Calculated properties

Task: estimate the DFT (r2SCAN) result for SrNbO$_2$ (R$\bar{3}$).
Answer: maximum local magnetic moment 0.10 μ_B, magnetic polarization J 0.06 T, absolute DOS spin polarization at E$_F$ 94 % and energy change from FM to the most stable non-FM ordering 14 meV per magnetic atom